Calculated properties

## hexagonal Ni2TaGa (#194)
r²SCAN results
formation enthalpy: -0.4 eV per atom

## Y3PtAg2 (P4/mmm)
GGA-PBEsol results
formation enthalpy: -0.6 eV per atom

## tetragonal Cs10O3I4 (#139)
r2SCAN+rVV10 results
formation enthalpy: -1.5 eV per atom

## orthorhombic La6Ni2Ge (#71)
r²SCAN results
formation enthalpy: -0.3 eV per atom